DFT-r2SCAN run on Sc4Mg3Zn [P4/mmm] finished: largest on-site spin moment (sphere-integrated) = 0.23 μ_B
r²SCAN+U run on monoclinic LiFeMoO₄Cl [P2₁/m] finished: largest on-site spin moment (sphere-integrated) = 3.39 μ_B
r²SCAN+U run on monoclinic Sr₂MnTaO₆ [P2₁/c] finished: largest on-site spin moment (sphere-integrated) = 3.31 μ_B, altermagnetic stabilisation energy, min E_other − min E_AM = -2.6 meV per magnetic atom
DFT-r2SCAN run on tetragonal La₂CrPdAs₂O₂ [P-4m2] finished: largest on-site spin moment (sphere-integrated) = 2.86 μ_B